Simulation summary

triclinic PbMoSe$_{4}$ (#2) was studied in PBEsol+DMFT, where its electronic specific heat coefficient C$_{el}$/T equals 0.948 mJ/(mol K²).
Within r2SCAN+rVV10, monoclinic Rb$_{3}$BP$_{2}$ (#15) is found to have a lattice vibrational entropy at 50 K of 49.8 J/(mol K), a lattice vibrational entropy at 100 K of 111.6 J/(mol K), a lattice vibrational entropy at 200 K of 191.4 J/(mol K), a lattice vibrational entropy at 298 K of 243.0 J/(mol K), a lattice vibrational entropy at 600 K of 340.2 J/(mol K) and a lattice vibrational entropy at 1000 K of 414.6 J/(mol K).
orthorhombic CaAuGaAl (#38) was studied in DFT (r2SCAN), where its hull distance equals 53 meV per atom, its cohesive energy per atom equals 3.61 eV/atom, its density of states at the Fermi level equals 0.26 per eV per atom, its unrenormalised electronic heat capacity coefficient equals 2.48 mJ/(mol K²), its D$_{calc}$ equals 7.03 g/cc and its formation energy E$_{f}$ calculated with spin–orbit coupling (SOC) equals -0.645 eV/atom.
hexagonal La$_{2}$Zn$_{6}$Ge$_{3}$ (#189) was studied in DFT (r2SCAN), where its specific heat (300 K) equals 0.307 J/g·K and its electronic part of the specific heat equals 1 J/(mol K).
triclinic Mn$_{2}$Cu (#2) was studied in DFT (r2SCAN), where its hull distance equals 55 meV per atom, its cohesive energy per atom equals 3.51 eV/atom, its density of states at the Fermi level equals 0.36 per eV per atom, its unrenormalised electronic heat capacity coefficient equals 2.55 mJ/(mol K²) and its D$_{calc}$ equals 7.19 g/cc.
Within PBEsol+DMFT, the (001) surface plane of tetragonal TiNbAu (#129) (9.2 Å slab) is found to have an electronic specific heat coefficient C$_{el}$/T of 11.043 mJ/(mol K²).
orthorhombic Al$_{2}$B$_{3}$N$_{4}$As (#44) was studied in DFT (PBEsol), where its frequency of the lowest Γ-point optical mode (negative values denote imaginary frequencies) equals 163.8 1/cm, its average linear thermal expansion coefficient at 300 K equals 3.616 ×10⁻⁶ K⁻¹, its Grüneisen constant γ at 300 K equals 0.919, its C$_{p}$(300 K) equals 145.4 J/(mol K) and its entropy at 298.15 K equals 104.3 J/(mol K).
Experiment gives GeS (Pnma) a cohesive energy of 715 kJ/mol (heats of formation). Experiment gives GeS (amorphous) a density of 3.31 g/cm³ (red-brown form, specific gravity). orthorhombic GeS (#51) was studied in r2SCAN+rVV10, where its hull distance equals 50 meV per atom, its cohesive energy per atom equals 3.82 eV/atom, its density of states at the Fermi level equals 0.008 per eV per atom, its unrenormalised electronic heat capacity coefficient equals 0.036 mJ/(mol K²) and its D$_{calc}$ equals 3.31 g/cc.
amorphous W-B-Ta-Si (27 at.% B, 15 at.% Ta and 8 at.% Si, balance W) was studied in DFT (r2SCAN) (remark: a learned potential made the glass), where its density of states at the Fermi level equals 0.44 per eV per atom and its noninteracting Sommerfeld coefficient equals 1.2 ×10⁻⁴ k_B/K per atom.
tetragonal CrBO$_{4}$ (#82) was studied in PBEsol+DMFT, where its electronic specific heat coefficient C$_{el}$/T equals 46.614 mJ/(mol K²).
TbFe4Au (F-43m) was studied in PBEsol+DMFT, where its electronic specific heat coefficient C$_{el}$/T equals 183.36 mJ/(mol K²).
Within DFT (r2SCAN), tetragonal Pt$_{2}$AgIn$_{2}$ (#127) is found to have a hull distance of 79 meV per atom, a cohesive energy per atom of 4.23 eV/atom, a density of states at the Fermi level of 0.30 per eV per atom, an unrenormalised electronic heat capacity coefficient of 3.60 mJ/(mol K²), a D$_{calc}$ of 13.04 g/cc and a formation energy E$_{f}$ calculated with spin–orbit coupling (SOC) of -0.387 eV/atom.
Within DFT (r2SCAN), LaRhO3 (Pnma) is found to have a lattice vibrational entropy at 50 K of 7.5 J/(mol K), a lattice vibrational entropy at 100 K of 28.0 J/(mol K), a lattice vibrational entropy at 200 K of 71.5 J/(mol K), a lattice vibrational entropy at 298 K of 108.0 J/(mol K), a lattice vibrational entropy at 600 K of 185.0 J/(mol K) and a lattice vibrational entropy at 1000 K of 246.0 J/(mol K).
Within PBEsol+DMFT, cubic Cr$_{2}$Ir (#227) is found to have an electronic specific heat coefficient C$_{el}$/T of 6.600 mJ/(mol K²).
orthorhombic Ca$_{2}$NiRhN$_{2}$ (#47) was studied in DFT (r2SCAN), where its hull distance equals 5 meV per atom, its cohesive energy per atom equals 4.71 eV/atom, its density of states at the Fermi level equals 0.42 per eV per atom, its unrenormalised electronic heat capacity coefficient equals 5.94 mJ/(mol K²) and its D$_{calc}$ equals 4.83 g/cc.
Within DFT (r2SCAN), CaCu(SeO3)2 (C2/c) is found to have a constant-volume heat capacity at 50 K of 39 J/(mol K), a constant-volume heat capacity at 100 K of 94 J/(mol K), a constant-volume heat capacity at 200 K of 157 J/(mol K), a constant-volume heat capacity at 298 K of 192 J/(mol K), a constant-volume heat capacity at 600 K of 230 J/(mol K) and a constant-volume heat capacity at 1000 K of 242 J/(mol K).
rhombohedral PtCo$_{3}$Ni (#160) (uniaxial [010] strain of -1.5%) was studied in PBEsol+DMFT, where its electronic specific heat coefficient C$_{el}$/T equals 69.50 mJ/(mol K²).
Measurements on Y5Ge3 (Mn5Si3 type, P63/mcm) find a density of 5.57 g/cm³ (X-ray diffraction). Within DFT (r2SCAN), tetragonal Y$_{5}$Ge$_{3}$ (#140) is found to have a hull distance of 81 meV per atom, a cohesive energy per atom of 4.88 eV/atom, a density of states at the Fermi level of 0.66 per eV per atom, an unrenormalised electronic heat capacity coefficient of 12.48 mJ/(mol K²) and a D$_{calc}$ of 5.46 g/cc.
tetragonal LaFe$_{2}$GeP (#107) was studied in DFT (r2SCAN), where its hull distance equals 110 meV per atom, its cohesive energy per atom equals 4.76 eV/atom, its density of states at the Fermi level equals 0.31 per eV per atom, its unrenormalised electronic heat capacity coefficient equals 3.65 mJ/(mol K²) and its D$_{calc}$ equals 6.78 g/cc.
Within r2SCAN+rVV10, tetragonal Ba$_{5}$Bi$_{3}$F (#140) is found to have a constant-volume heat capacity at 50 K of 146.7 J/(mol K), a constant-volume heat capacity at 100 K of 194.4 J/(mol K), a constant-volume heat capacity at 200 K of 215.1 J/(mol K), a constant-volume heat capacity at 298 K of 220.5 J/(mol K), a constant-volume heat capacity at 600 K of 223.2 J/(mol K) and a constant-volume heat capacity at 1000 K of 224.1 J/(mol K).
In2Ga8Al (P4/mmm) was studied in DFT (r2SCAN), where its hull distance equals 106 meV per atom, its cohesive energy per atom equals 2.72 eV/atom, its density of states at the Fermi level equals 0.40 per eV per atom, its unrenormalised electronic heat capacity coefficient equals 10.3 mJ/(mol K²) and its D$_{calc}$ equals 6.06 g/cc.
Within r2SCAN+rVV10, monoclinic Rb$_{5}$OBr (#15) is found to have a hull distance of 78 meV per atom, a cohesive energy per atom of 2.20 eV/atom, a density of states at the Fermi level of 0.34 per eV per atom, an unrenormalised electronic heat capacity coefficient of 5.53 mJ/(mol K²) and a D$_{calc}$ of 2.43 g/cc.
Within DFT (r2SCAN), orthorhombic Ba$_{2}$ZnGa$_{2}$ (#71) is found to have a hull distance of 34 meV per atom, a cohesive energy per atom of 2.66 eV/atom, a density of states at the Fermi level of 0.57 per eV per atom, an unrenormalised electronic heat capacity coefficient of 6.70 mJ/(mol K²) and a D$_{calc}$ of 5.20 g/cc.
monoclinic Sr$_{3}$Ag$_{2}$Sn$_{4}$ (#12) was studied in DFT (r2SCAN), where its hull distance equals 25 meV per atom, its cohesive energy per atom equals 3.25 eV/atom, its density of states at the Fermi level equals 0.54 per eV per atom, its unrenormalised electronic heat capacity coefficient equals 11.52 mJ/(mol K²), its D$_{calc}$ equals 5.78 g/cc and its formation energy E$_{f}$ calculated with spin–orbit coupling (SOC) equals -0.564 eV/atom.